Calculated properties

Ag4AuIn (space group Cmmm) by DFT-r2SCAN → shear modulus 25.9 GPa, elastic modulus (E) 71.8 GPa, Poisson's ratio σ 0.38, crystallographic density D$_{x}$ 11.4 g cm⁻³, hydrostatic bulk modulus 102 GPa, universal anisotropy 1.4
Ca$_{2}$PdAu$_{3}$Zn$_{4}$ (space group P$\bar{4}$m2, No. 115) by DFT-r2SCAN → enthalpy of formation -0.56 eV atom⁻¹
LaCrTeO$_{6}$(0001) surface (space group P$\bar{3}$1c, No. 163), terminated by a half-occupied layer of La, with 3 O beneath by r2SCAN+U → outward relaxation of surface La atoms relative to the slab center -0.58 Å
TiCu$_{5}$ (space group Cmmm, No. 65) by DFT-r2SCAN → crystallographic density D$_{x}$ 8.194 g cm⁻³, average nearest-neighbor distance 2.538 Å, a 3.772 Å, b-axis length 10.85 Å, c lattice constant 3.620 Å, mean distance d$_{avg}$ of the 12 nearest atoms from the Cu site 2.593 Å
Ag$_{2}$Pt$_{2}$O$_{7}$ (space group Fd$\bar{3}$m, No. 227) by DFT-r2SCAN → n(Ag 4d) per atom summed over filled states 9.4, silver 4d band centre (filled states only, Fermi level at zero) -2.89 eV, n(Pt 5d) per atom summed over filled states 7.4, platinum 5d band centre (filled states only, Fermi level at zero) -4.46 eV, n(O 2p) per atom summed over filled states 4.8, oxygen 2p band centre (filled states only, Fermi level at zero) -3.70 eV
VSn$_{4}$ (space group Im$\bar{3}$m, No. 229) by DFT-r2SCAN → density of states at the Fermi level 0.38 per eV per atom
Tb$_{3}$Ir$_{4}$Ge$_{13}$ (space group Pm$\bar{3}$n, No. 223) by DFT-r2SCAN → Tb-5d N(E$_{F}$) per eV per Tb atom 0.34, Ir-5d N(E$_{F}$) per eV per Ir atom 0.24, Ge-4s N(E$_{F}$) per eV per Ge atom 0.048, Ge-4p N(E$_{F}$) per eV per Ge atom 0.29
ordered Fe$_{3}$Ge$_{0.5}$Si$_{0.5}$(101) surface (space group P4/mmm, No. 123), terminated by a half-occupied layer of Fe, with 2 Fe and GeSi beneath by DFT-r2SCAN → outward relaxation of surface Fe atoms relative to the slab center -0.24 Å